Calculated properties

We ran r²SCAN+U on FeTlFr₂O₄ (No. 82) and found that its per-atom electron population of the occupied O(2p) states is 5.1 and its occupied O 2p band centre relative to the VBM is -1.71 eV.

We ran r2SCAN meta-GGA on AgPtSr₅ (No. 11) and found that its per-atom electron population of the occupied Pt(5d) states is 9.6, its occupied Pt 5d band centre relative to EF is -2.88 eV, its per-atom electron population of the occupied Ag(4d) states is 9.9 and its occupied Ag 4d band centre relative to EF is -5.03 eV.

We ran r²SCAN+rVV10 on C₂H₃AgN₃O₄Re (No. 2) and found that its per-atom electron population of the occupied Ag(4d) states is 9.8, its occupied Ag 4d band centre relative to the VBM is -1.98 eV, its per-atom electron population of the occupied Re(5d) states is 3.9, its occupied Re 5d band centre relative to the VBM is -5.71 eV, its per-atom electron population of the occupied C(2p) states is 2.5 and its occupied C 2p band centre relative to the VBM is -6.62 eV.

When PbAgLu (No. 189) is calculated with r2SCAN meta-GGA, the per-atom electron population of the occupied Pb(6s) states is 1.5, the occupied Pb 6s band centre relative to EF is -9.58 eV, the per-atom electron population of the occupied Pb(6p) states is 3.3 and the occupied Pb 6p band centre relative to EF is -2.86 eV.

When In₅IrZr (No. 123) is calculated with r2SCAN meta-GGA, the per-atom electron population of the occupied Zr(4d) states is 3.2, the occupied Zr 4d band centre relative to EF is -2.33 eV, the per-atom electron population of the occupied Ir(5d) states is 8.2, the occupied Ir 5d band centre relative to EF is -2.93 eV, the per-atom electron population of the occupied In(5s) states is 1.0 and the occupied In 5s band centre relative to EF is -6.39 eV.

We ran r²SCAN+rVV10 on Tl9GdSe6 (I4/m) and found that its per-atom electron population of the occupied Se(4p) states is 4.5 and its occupied Se 4p band centre relative to the VBM is -2.22 eV.

We ran r2SCAN meta-GGA on RhMoTaTi (No. 216) and found that its per-atom electron population of the occupied Rh(4d) states is 8.1 and its occupied Rh 4d band centre relative to EF is -3.82 eV.

When Pd₆La₂B (No. 164) is calculated with r2SCAN meta-GGA, the per-atom electron population of the occupied B(2p) states is 2.2 and the occupied B 2p band centre relative to EF is -5.13 eV.

We ran r2SCAN meta-GGA on IrRh₂Mn (No. 139) and found that its per-atom electron population of the occupied Mn(3d) states is 5.5, its occupied Mn 3d band centre relative to EF is -3.00 eV, its per-atom electron population of the occupied Rh(4d) states is 8.3, its occupied Rh 4d band centre relative to EF is -3.04 eV, its per-atom electron population of the occupied Ir(5d) states is 7.9 and its occupied Ir 5d band centre relative to EF is -3.43 eV.

We ran r2SCAN meta-GGA on Pt₅Co₂Fe (No. 55) and found that its per-atom electron population of the occupied Fe(3d) states is 6.5, its occupied Fe 3d band centre relative to EF is -3.65 eV, its per-atom electron population of the occupied Co(3d) states is 7.6, its occupied Co 3d band centre relative to EF is -2.64 eV, its per-atom electron population of the occupied Pt(5d) states is 9.0 and its occupied Pt 5d band centre relative to EF is -3.60 eV.

When AgY₅Te₄ (No. 87) is calculated with r²SCAN+rVV10, the per-atom electron population of the occupied Te(5p) states is 4.5 and the occupied Te 5p band centre relative to EF is -4.27 eV.

We ran r²SCAN+rVV10 on Ba6BiSb2P (P21/c) and found that its per-atom electron population of the occupied Sb(5s) states is 1.8, its occupied Sb 5s band centre relative to the VBM is -7.57 eV, its per-atom electron population of the occupied Sb(5p) states is 4.9, its occupied Sb 5p band centre relative to the VBM is -0.74 eV, its per-atom electron population of the occupied P(3p) states is 5.0 and its occupied P 3p band centre relative to the VBM is -0.94 eV.

When HgAgAc (No. 187) is calculated with r2SCAN meta-GGA, the per-atom electron population of the occupied Ac(6d) states is 2.5, the occupied Ac 6d band centre relative to EF is -2.27 eV, the per-atom electron population of the occupied Ac(5f) states is 0.4, the occupied Ac 5f band centre relative to EF is -2.40 eV, the per-atom electron population of the occupied Ag(4d) states is 9.8 and the occupied Ag 4d band centre relative to EF is -4.96 eV.

We ran r2SCAN meta-GGA on Co₁₁Ho₃B₄ (No. 191) and found that its per-atom electron population of the occupied Ho(5d) states is 2.3, its occupied Ho 5d band centre relative to EF is -2.90 eV, its per-atom electron population of the occupied Co(3d) states is 7.8, its occupied Co 3d band centre relative to EF is -2.49 eV, its per-atom electron population of the occupied B(2p) states is 2.7 and its occupied B 2p band centre relative to EF is -4.10 eV.

We ran r2SCAN meta-GGA on Ti2RhGa (F-43m) and found that its per-atom electron population of the occupied Ti(3d) states is 2.9, its occupied Ti 3d band centre relative to EF is -1.67 eV, its per-atom electron population of the occupied Rh(4d) states is 8.3, its occupied Rh 4d band centre relative to EF is -2.99 eV, its per-atom electron population of the occupied Ga(4s) states is 1.2 and its occupied Ga 4s band centre relative to EF is -7.20 eV.

When Rb2KInF6 (P21/c) is calculated with r2SCAN meta-GGA, the per-atom electron population of the occupied In(5p) states is 0.5, the occupied In 5p band centre relative to the VBM is -1.76 eV, the per-atom electron population of the occupied F(2p) states is 5.7 and the occupied F 2p band centre relative to the VBM is -0.68 eV.

When Y2PtAl6Si4 (R-3m) is calculated with r2SCAN meta-GGA, the per-atom electron population of the occupied Si(3p) states is 3.2 and the occupied Si 3p band centre relative to EF is -3.31 eV.

When SnBi₂Te₄ (No. 63) is calculated with r²SCAN+rVV10, the per-atom electron population of the occupied Te(5s) states is 1.8, the occupied Te 5s band centre relative to the VBM is -10.66 eV, the per-atom electron population of the occupied Te(5p) states is 4.4 and the occupied Te 5p band centre relative to the VBM is -2.11 eV.

When Tl2Cu3CrF12 (C2/m) is calculated with r²SCAN+U, the per-atom electron population of the occupied Cr(3d) states is 3.7, the occupied Cr 3d band centre relative to the VBM is -3.37 eV, the per-atom electron population of the occupied F(2p) states is 5.6 and the occupied F 2p band centre relative to the VBM is -3.20 eV.

When Pu₂YF₈ (No. 12) is calculated with r²SCAN+U, the per-atom electron population of the occupied Y(4d) states is 0.9, the occupied Y 4d band centre relative to EF is -8.48 eV, the per-atom electron population of the occupied Pu(6d) states is 0.8, the occupied Pu 6d band centre relative to EF is -8.43 eV, the per-atom electron population of the occupied Pu(5f) states is 5.6 and the occupied Pu 5f band centre relative to EF is -1.41 eV.

When TiLi₂K₄Ge₄O₁₃ (No. 104) is calculated with r2SCAN meta-GGA, the per-atom electron population of the occupied Ge(4p) states is 1.0, the occupied Ge 4p band centre relative to the VBM is -3.72 eV, the per-atom electron population of the occupied O(2p) states is 5.1 and the occupied O 2p band centre relative to the VBM is -1.86 eV.

We ran r²SCAN+rVV10 on C₁₂H₉Cl₂NO₄ (No. 2) and found that its per-atom electron population of the occupied C(2p) states is 2.5, its occupied C 2p band centre relative to the VBM is -5.72 eV, its per-atom electron population of the occupied H(1s) states is 0.6, its occupied H 1s band centre relative to the VBM is -6.36 eV, its per-atom electron population of the occupied O(2p) states is 4.6 and its occupied O 2p band centre relative to the VBM is -4.34 eV.

When Nb₂CaN₄ (No. 63) is calculated with r2SCAN meta-GGA, the per-atom electron population of the occupied Nb(4d) states is 2.9, the occupied Nb 4d band centre relative to the VBM is -3.79 eV, the per-atom electron population of the occupied N(2p) states is 4.2 and the occupied N 2p band centre relative to the VBM is -2.78 eV.

When Ti₂MnTe₄ (No. 12) is calculated with r2SCAN meta-GGA, the per-atom electron population of the occupied Mn(3d) states is 5.4, the occupied Mn 3d band centre relative to EF is -3.59 eV, the per-atom electron population of the occupied Ti(3d) states is 2.8, the occupied Ti 3d band centre relative to EF is -1.92 eV, the per-atom electron population of the occupied Te(5s) states is 1.8 and the occupied Te 5s band centre relative to EF is -11.49 eV.

When In₂Ni₆C (No. 225) is calculated with r2SCAN meta-GGA, the per-atom electron population of the occupied Ni(3d) states is 8.8, the occupied Ni 3d band centre relative to EF is -2.08 eV, the per-atom electron population of the occupied In(5s) states is 1.2, the occupied In 5s band centre relative to EF is -7.00 eV, the per-atom electron population of the occupied In(5p) states is 2.4 and the occupied In 5p band centre relative to EF is -4.13 eV.

We ran r2SCAN meta-GGA on PaCa₂Li₃S₆ (No. 12) and found that its per-atom electron population of the occupied Pa(6d) states is 2.8, its per-atom electron population of the occupied Pa(5f) states is 1.7, its occupied Pa 5f band centre relative to the VBM is -0.76 eV, its per-atom electron population of the occupied S(3p) states is 5.0 and its occupied S 3p band centre relative to the VBM is -1.28 eV.

When Zn₃Mn (No. 194) is calculated with r2SCAN meta-GGA, the per-atom electron population of the occupied Mn(3d) states is 5.8, the occupied Mn 3d band centre relative to EF is -3.00 eV, the per-atom electron population of the occupied Zn(3d) states is 10 and the occupied Zn 3d band centre relative to EF is -7.71 eV.

We ran r2SCAN meta-GGA on K2SbCl3F2 (P212121) and found that its per-atom electron population of the occupied K(3p) states is 6.0, its occupied K 3p band centre relative to the VBM is -11.72 eV, its per-atom electron population of the occupied Sb(5s) states is 1.7, its occupied Sb 5s band centre relative to the VBM is -6.21 eV, its per-atom electron population of the occupied Sb(5p) states is 1.4 and its occupied Sb 5p band centre relative to the VBM is -3.67 eV.

We ran r2SCAN meta-GGA on Ga₆ZnLa (No. 123) and found that its per-atom electron population of the occupied Ga(4s) states is 1.1, its occupied Ga 4s band centre relative to EF is -6.87 eV, its per-atom electron population of the occupied Ga(4p) states is 2.2 and its occupied Ga 4p band centre relative to EF is -3.84 eV.

When C₈H₄F₄N₂O (No. 2) is calculated with r²SCAN+rVV10, the per-atom electron population of the occupied N(2p) states is 3.5, the occupied N 2p band centre relative to the VBM is -6.22 eV, the per-atom electron population of the occupied F(2p) states is 5.2 and the occupied F 2p band centre relative to the VBM is -6.61 eV.

We ran r²SCAN+rVV10 on SbNS₂F₆ (No. 12) and found that its per-atom electron population of the occupied Sb(5s) states is 0.6, its occupied Sb 5s band centre relative to the VBM is -8.15 eV, its per-atom electron population of the occupied Sb(5p) states is 0.8, its occupied Sb 5p band centre relative to the VBM is -5.01 eV, its per-atom electron population of the occupied N(2p) states is 2.9 and its occupied N 2p band centre relative to the VBM is -5.21 eV.

When BiAgTi₄ (No. 65) is calculated with r2SCAN meta-GGA, the per-atom electron population of the occupied Bi(6p) states is 3.8 and the occupied Bi 6p band centre relative to EF is -3.92 eV.